{"formula": "orthorhombic vanadium ruthenium boride V2RuB2", "sg": "Cmmm", "xc": "r²SCAN", "bare Drude plasma energy [eV]": 5.13, "minimum Drude plasma frequency over polarization directions [eV]": 4.50, "total solar absorptance of an opaque surface [%]": 40, "visible light transmittance of a 10 nm film [%]": 16, "hyperbolic bandwidth [eV]": 0.00, "absorptive part ε2 of the interband dielectric function averaged from 800 to 2500 nm": 36}
{"formula": "orthorhombic yttrium gold silicide Y2AuSi", "sg": "Amm2", "xc": "r²SCAN", "bare Drude plasma energy [eV]": 2.73, "minimum Drude plasma frequency over polarization directions [eV]": 1.88, "lowest plasmon frequency [eV]": 13.54, "total solar absorptance of an opaque surface [%]": 50, "visible light transmittance of a 10 nm film [%]": 27, "hyperbolic bandwidth [eV]": 0.00}
{"formula": "W3PdB3", "sg": "Cmcm", "xc": "r²SCAN", "bare Drude plasma energy [eV]": 4.19, "minimum Drude plasma frequency over polarization directions [eV]": 4.12, "total solar absorptance of an opaque surface [%]": 42, "visible light transmittance of a 10 nm film [%]": 17, "hyperbolic bandwidth [eV]": 0.00, "absorptive part ε2 of the interband dielectric function averaged from 800 to 2500 nm": 41}
{"formula": "orthorhombic W6B4C", "sg": "Pbam", "xc": "r²SCAN", "bare Drude plasma energy [eV]": 3.33, "minimum Drude plasma frequency over polarization directions [eV]": 2.40, "total solar absorptance of an opaque surface [%]": 38, "visible light transmittance of a 10 nm film [%]": 14, "hyperbolic bandwidth [eV]": 0.00, "absorptive part ε2 of the interband dielectric function averaged from 800 to 2500 nm": 50}
{"formula": "Y3As2Se", "sg": "Immm", "xc": "r²SCAN", "bare Drude plasma energy [eV]": 4.26, "minimum Drude plasma frequency over polarization directions [eV]": 4.19, "lowest plasmon frequency [eV]": 1.38, "width of the transparency window above the plasmon [eV]": 0.42, "total solar absorptance of an opaque surface [%]": 59, "visible light transmittance of a 10 nm film [%]": 59}
{"formula": "Sr3Ir4Al4", "sg": "I-43m", "xc": "r²SCAN", "bare Drude plasma energy [eV]": 2.64, "lowest plasmon frequency [eV]": 2.94, "width of the transparency window above the plasmon [eV]": 0.00, "plasmonic FOM (−Re ε/Im ε) at 633 nm": 0.50, "total solar absorptance of an opaque surface [%]": 43, "visible light transmittance of a 10 nm film [%]": 43}
{"formula": "tetragonal Ca-In-Ga compound CaIn2Ga2", "sg": "I4/mmm", "xc": "r²SCAN", "bare Drude plasma energy [eV]": 4.86, "minimum Drude plasma frequency over polarization directions [eV]": 3.31, "lowest plasmon frequency [eV]": 12.02, "plasmonic FOM (−Re ε/Im ε) at 633 nm": 0.05, "total solar absorptance of an opaque surface [%]": 36, "visible light transmittance of a 10 nm film [%]": 12}
{"formula": "CaLaY2Se4", "sg": "P2/m", "xc": "r2SCAN+rVV10", "bare Drude plasma energy [eV]": 4.48, "minimum Drude plasma frequency over polarization directions [eV]": 4.24, "lowest plasmon frequency [eV]": 2.37, "width of the transparency window above the plasmon [eV]": 0.00, "plasmonic FOM (−Re ε/Im ε) at 633 nm": 0.72, "total solar absorptance of an opaque surface [%]": 43}